Simulation summary

orthorhombic KVBrCl5 (Imm2) by r²SCAN → enthalpy of formation -1.42 eV atom⁻¹
hexagonal ZnS, Si-for-Zn substitution (Si_Zn), 1 in 18 by DD-RSH-CAM → calculated widest DOS gap near the Fermi level E_F 2.308 eV, calculated ε(lowest unoccupied) − ε(highest occupied) 2.308 eV; vs experiment: undoped ZnS (2H, P63mc): band gap = 3.91 eV (2 K, gap at Gamma)
rhombohedral Ca3Pt8Sb (calcium platinum antimonide) (R3m) by r²SCAN → imaginary dielectric function ε_2 (interband only) at 3 eV 15, imaginary dielectric function ε_2 (interband only) at 5 eV 6.5
orthorhombic GaTaO4 (gallium tantalum oxide) (Pnc2) by r²SCAN (remark: signs depend on the cell's orientation) → piezoelectric constant d15 -16.9 pC/N, piezoelectric constant d24 19.8 pC/N, piezoelectric constant d31 -1.5 pC/N, piezoelectric constant d32 1.9 pC/N, piezoelectric constant d33 -1.4 pC/N